With r2SCAN+D3(BJ), we obtain for SrCaSbI in P4/mmm a unit-cell volume (4 atoms) of 141.7 Å³. Calculations on La$_2$GaInO$_6$ in R-3 with PBE yield a cell volume (hexagonal axes) of 399.0 Å³, a number of formula units Z of 3 and a volume per atom of 13.30 Å³. Calculations on Ag2CdGeSeTe3 in Cm with Hartree-Fock yield a unit-cell volume of 558.5 Å³, a number of atoms in the cell of 16 and a volume per atom of 34.91 Å³. Calculations on GaBAs$_2$ in P3m1 with PW91 yield a unit cell volume (8 atoms) of 149.6 Å³. Calculations on Ba$_2$ZrNbO$_6$ in P-6m2 with r2SCAN yield a cell volume V of 303.8 Å³, a number of formula units Z of 2 and a volume per atom of 15.19 Å³. Calculations on TlYMgCl6 in P-31c with r2SCAN+rVV10 yield a unit cell volume of 526.3 Å³ and a number of atoms in the cell of 18. Calculations on ScInW$_2$O$_8$ in P-3m1 with r2SCAN+U yield a unit cell volume of 215.6 Å³ and a number of atoms in the cell of 12. With LDA, we obtain for VSn$_2$S$_6$ in P-3m1 a unit cell volume of 176.9 Å³ and a number of atoms in the cell of 9. With r2SCAN, we obtain for FeZn$_6$Ga$_6$ in C2/m a volume of the conventional unit cell of 400.5 Å³, a number of atoms in the cell of 26 and a volume per atom of 15.41 Å³. With HSE12s, we obtain for Ti5NbAl2C4 in P3m1 a conventional cell volume (Z = 1) of 150.6 Å³ and a volume per atom of 12.55 Å³. With SevenNet-l3i5 (machine-learned potential), we obtain for Mn3Co3GaPb in P4mm a cell volume V of 106.1 Å³, a number of atoms in the cell of 8 and a volume per atom of 13.26 Å³. Calculations on Gd$_2$ZrO$_5$ in Cmcm with r2SCAN yield a volume of the unit cell (Z = 4) of 517.4 Å³. With HSE06, we obtain for TaWNb$_2$Si$_4$Sb$_4$ in I4mm a volume of the unit cell of 425.9 Å³ and a number of atoms in the cell of 24. Calculations on CoNiGeSi in P2$_1$ with PBE yield a unit-cell volume (Z = 2) of 95.53 Å³. With HSE06, we obtain for IrCu$_{15}$ in P-6m2 a cell volume (16 atoms) of 194.8 Å³. With LDA, we obtain for CuAgHgSnS$_4$ in I-4 a unit cell volume (16 atoms) of 347.1 Å³.